Calculated properties

Calculations on CoPt2Ni3Si6 in P4mm (+1% uniaxial strain along [110]) with PBEsol yield an electronic density of states near the Fermi level (within about 0.4 eV) of 0.301 states/eV per atom, a strain energy of 1.088 meV per atom and a tension-positive uniaxial stress of 2.848 GPa.
With LDA, we obtain for MnSnGe in I4mm (up-down-up-down spin configuration) (remark: doubtful) an electronic density of states near the Fermi level (within about 0.4 eV) of 0.685 states/eV per atom and an energy difference ΔE with respect to the FM-initialised solution of -11.88 meV per Mn atom.
Calculations on a neutral vacant W site in NbVW in Imma (36-atom host supercell) with rev-vdW-DF2 yield an electronic density of states near the Fermi level (within about 0.4 eV) of 0.803 states/eV per atom.
With optB88-vdW, we obtain for Ge incorporated on the Ga sublattice in Sc4RuCu2Ga in R-3m (1 out of 4) an electronic density of states near the Fermi level (within about 0.4 eV) of 0.622 states/eV per atom.
Calculations on NbVW2O10 in C2 with r2SCAN yield an electronic density of states near the Fermi level (within about 0.4 eV) of 0.148 states/eV per atom and a spin polarization ratio near the Fermi energy of 96.38 %.
With PBEsol, we obtain for Na2MnSnO4 in P2/m an electronic density of states near the Fermi level (within about 0.4 eV) of 0.152 states/eV per atom, a spin polarization ratio near the Fermi energy of 82.91 % and a maximum atom-resolved spin moment of 4.210 μ_B.
With r2SCAN, we obtain for WTi2O6 in C2 an electronic density of states near the Fermi level (within about 0.4 eV) of 0.311 states/eV per atom, a spin polarization ratio near the Fermi energy of 39.32 % and a maximum atom-resolved spin moment of 0.567 μ_B.
With r2SCAN, we obtain for PbSi6C3Ge4 in Cm an electronic density of states near the Fermi level (within about 0.4 eV) of 0.162 states/eV per atom.
With LDA, we obtain for Mn2PtNi9 in Cmmm an electronic density of states near the Fermi level (within about 0.4 eV) of 1.458 states/eV per atom, a spin polarization ratio near the Fermi energy of -10.45 % and a maximum atom-resolved spin moment of 3.169 μ_B.
With r2SCAN-L, we obtain for C substituting for N in BaPdN in P42/mmc (1 in 8) an electronic density of states near the Fermi level (within about 0.4 eV) of 0.430 states/eV per atom.
With r2SCAN, we obtain for Zr2SeS in Aem2 an electronic density of states near the Fermi level (within about 0.4 eV) of 0.565 states/eV per atom.
Calculations on FeAs3O7 in C2221 with PBEsol (remark: not the ground state) yield an electronic density of states near the Fermi level (within about 0.4 eV) of 0.355 states/eV per atom, a spin polarization ratio near the Fermi energy of -22.80 % and a maximum atom-resolved spin moment of 1.382 μ_B.